Simulation summary

MgTl₂SiS₄ (space group I4̄2m) by DFT-r2SCAN → heat of formation -0.93 eV per atom